Simulation summary

Crystal & Space group & Method & Result \\
\hline
rhombohedral Li5HF4 & R-3m & HSE06 & volume of the unit cell (hexagonal axes) 241.9 Å³; number of formula units Z 3; volume per atom 8.065 Å³ \\
trigonal Al3As2Bi & P3m1 & r2SCAN & volume of the unit cell (Z = 1) 154.1 Å³ \\
orthorhombic Hf3S & Cmcm & r2SCAN & volume of the unit cell 301.3 Å³; number of atoms in the cell 16; volume per atom 18.83 Å³ \\
hexagonal Nd6Hf3Cr4Ni & P6_3/mmc & PBE & volume of the unit cell (28 atoms) 650.2 Å³ \\
tetragonal MgGa2SnAs4 & I-42m & r2SCAN+rVV10 & volume of the unit cell (16 atoms) 397.4 Å³; volume per atom 24.84 Å³ \\
hexagonal ScAlN2 & P-6m2 & PET-MAD-S 1.6+D3(BJ) (machine-learned potential) & volume of the unit cell 46.33 Å³; number of formula units Z 1 \\
triclinic Ca4Ti3SnSi4O20 & P-1 & r2SCAN & volume of the unit cell 374.1 Å³; number of formula units Z 1; volume per atom 11.69 Å³ \\
trigonal NbIrCuAl5 & P3m1 & TM & volume of the unit cell 122.7 Å³; number of formula units Z 1 \\